r²SCAN+rVV10 run on Sr(10-10) [P6_3/mmc] deposited on Lu2Si2O7(110) [C2/m] (remark: this method failed a lab check: work of separation) finished: work of interfacial separation = 0.751 J/m²
r²SCAN+rVV10 run on Bi2Te3(0001) [R-3m] deposited on LaSeF(10-12) [P6_3/mmc], fit 2 finished: work of interfacial separation = 0.423 J/m², shortest nearest-neighbour distance across the interface = 3.19 Å, interface dipole Δ = 0.116 eV
r²SCAN+rVV10 run on Li2O(111) [Fm-3m] deposited on TiCoSb(110) [F-43m] finished: work of interfacial separation = 0.91 J/m², shortest nearest-neighbour distance across the interface = 1.89 Å, interface dipole Δ = -2.71 eV
r²SCAN+rVV10 run on Fm-3m RbI(100) on Pm-3m BaSnO3(100) finished: work of interfacial separation = 0.486 J/m², shortest nearest-neighbour distance across the interface = 2.86 Å, interface dipole Δ = -0.392 eV
r²SCAN+rVV10 run on Imma Zn2SnO4(001) [spinel (100)] on P63cm YInO3(10-10) finished: work of interfacial separation = 1.73 J/m², shortest nearest-neighbour distance across the interface = 1.94 Å, interface dipole Δ = 0.13 eV
r²SCAN+rVV10 run on Pmn21 Cu2ZnSiS4(110) on P-3m1 Er2O2Se(01-11) finished: work of interfacial separation = 0.67 J/m², shortest nearest-neighbour distance across the interface = 1.99 Å, interface dipole Δ = 0.70 eV
r²SCAN+rVV10 run on Ti(10-10) [P6_3/mmc] deposited on InSb(110) [F-43m] (remark: this method failed a lab check: work of separation) finished: work of interfacial separation = 2.48 J/m²
r²SCAN+rVV10 run on ZrS(001) [P4/nmm] deposited on PtS2(0001) [P-3m1] (remark: this method failed a lab check: work of separation) finished: work of interfacial separation = 0.60 J/m²
r²SCAN+rVV10 run on interface between Cu(001) and Si-terminated W5Si3-type W5Si3(110) finished: work of separation (WoS) = 3.15 J/m², interfacial work of adhesion (bounded above by 2γ of the metal) = 3.15 J/m², Young's contact angle = 56 deg, equilibrium interface separation d_eq = 1.39 Å
r²SCAN+rVV10 run on BL SrPSe3 (remark: this method failed a lab check: work of separation) finished: interlayer separation energy = 0.227 J/m²
r²SCAN+rVV10 run on SrTiO3(100) [Pm-3m] deposited on MoSe2(0001) [P6_3/mmc] finished: work of interfacial separation = 0.517 J/m², shortest nearest-neighbour distance across the interface = 2.92 Å, interface dipole Δ = 0.291 eV
r²SCAN+rVV10 run on Ni3Sn4(100) [C2/m] deposited on Ta3N5(001) [Cmcm] (remark: this method failed a lab check: work of separation) finished: work of interfacial separation = 2.26 J/m²